Q: What does r²SCAN shifted to the HSE06 gap give for Cu3(TeO3)Cl3 (P-1)?
A: The calculated absorption edge offset above Eg is 0.01 eV, the lowest photon energy with direct absorption coefficient α_dir ≥ 10 μm⁻¹ is 1.84 eV and the theoretical maximum power conversion efficiency of a 0.5 μm thick solar cell from direct absorption is 27.3 %.

Q: What does r²SCAN give for YFe3Ge2 (P63/mmc)?
A: The net magnetic moment μ is 0.00 μB/atom.

Q: What does r²SCAN give for AgSc3 (Imma, #74)?
A: The CIELAB lightness L* is 75, the colour parameter a* is 3, the colour coordinate b* is 4 and the C*ab is 5.

Task: estimate the r²SCAN result for CeGeIr (Pnma, #62).
Answer: Ce 5d electron count per atom (filled states) 2.4, barycentre of the filled part of the Ce 5d band referenced to the Fermi energy -2.80 eV, Ce 4f electron count per atom (filled states) 1.1, barycentre of the filled part of the Ce 4f band referenced to the Fermi energy -0.70 eV, Ir 5d electron count per atom (filled states) 7.9 and barycentre of the filled part of the Ir 5d band referenced to the Fermi energy -2.77 eV

Q: What does PET-MAD-S 1.6 (machine-learned potential) give for Nb5Ti (C2/m, #12)?
A: The VRH shear modulus G is 18.27 GPa, the Young's modulus (Voigt–Reuss–Hill average) is 52.13 GPa, the Poisson's ratio from the Hill-averaged bulk and shear moduli is 0.427, the longitudinal wave velocity of the polycrystalline aggregate is 4.269 km s⁻¹, the transverse acoustic velocity vT in polycrystalline form is 1.524 km s⁻¹ and the Debye temperature (elastic) is 196.6 K.

Q: What does LDA give for Co2FeNi (I-4m2, #119) (biaxially strained by +1.6% in the (001) plane)?
A: The local orbital moment on the most magnetic species is 0.055 μB, the strain energy per atom is 3.943 meV atom⁻¹ and the average in-plane normal stress (+ tensile, − compressive) is 4.056 GPa.

Task: estimate the r²SCAN with spin–orbit coupling result for conduction-band electrons in FNSi (Pmn2_1, #31).
Answer: maximum power factor per unit relaxation time (PF/τ) at 300 K 18 ×10¹⁰ W/(m K² s), maximum power factor per unit relaxation time (PF/τ) at 600 K 39 ×10¹⁰ W/(m K² s) and maximum power factor per unit relaxation time (PF/τ) at 900 K 60 ×10¹⁰ W/(m K² s)

Q: What does r²SCAN give for Au4HfSc3 (R-3m, #166)?
A: The λ_dip (reflectance) is 480 nm and the dip reflectance is 28 %.

Q: What does r²SCAN with spin–orbit coupling give for positive charge carriers (holes) in beta-BaO8P2Zr (remark: The holes are so heavy that they may hop rather than move in bands, which the calculation assumes)?
A: The Seebeck coefficient at 600 K and a carrier concentration of 1e+18 cm⁻³ is 871 μV/K, the Seebeck coefficient at 600 K and a carrier concentration of 1e+19 cm⁻³ is 672 μV/K, the Seebeck coefficient at 600 K and a carrier concentration of 1e+20 cm⁻³ is 474 μV/K and the Seebeck coefficient at 600 K and a carrier concentration of 1e+21 cm⁻³ is 275 μV/K.

Q: What does PBE0 give for CrO6Sc3 (R-3, #148)?
A: The highest Γ-point phonon frequency including LO-TO splitting is 751 cm^-1.

Q: What does HSE06, on the structure from r²SCAN give for LaMgGaO4 (Pnma)?
A: The ε∞ (HSE06) is 3.34.

Q: What does HSE06 give for Hf2NiSi3 (Fmmm)?
A: The density of states N(E) averaged over approximately EF ± 0.4 eV is 0.182 states/eV per atom.

Task: estimate the r²SCAN result for BCo3GeY (P6/mmm, #191).
Answer: electric field gradient Vzz at Co -1.07 ×10²¹ V/m², Co quadrupolar asymmetry parameter ηQ 0.06, Co NQCC (absolute value) 10.9 MHz, Co NQR frequency ν_NQR (highest line) 2.34 MHz, electric field gradient Vzz at Ge -10.3 ×10²¹ V/m² and Ge quadrupolar asymmetry parameter ηQ 0.00

Q: What does r²SCAN+rVV10 give for ordered CdSn0.5Si0.5As2 (I-4, #82) (at T = 600 K)?
A: The median MFP of heat-carrying phonons is 93 nm, the v_median of heat-carrying phonons is 2.1 km s⁻¹ and the median τ of heat-carrying phonons is 33 ps.

Task: estimate the r²SCAN result for LaN4NbSr2 (Pmn2_1, #31) (remark: signs depend on the cell's orientation).
Answer: piezoelectric matrix element d15 (strain-charge form) 7.4 pC/N, piezoelectric matrix element d24 (strain-charge form) 3.6 pC/N, piezoelectric matrix element d31 (strain-charge form) 15.6 pC/N, piezoelectric matrix element d32 (strain-charge form) 30.0 pC/N and piezoelectric matrix element d33 (strain-charge form) -63.1 pC/N

Q: What does r²SCAN+rVV10 give for a film of Na(110) on LiF(001) (remark: this method failed a lab check: a work of adhesion's change between two substrates)?
A: The work of separation is 0.110 J/m2, the work of adhesion (limited to the metal's work of cohesion) is 0.115 J/m2 and the θc is 124 degrees.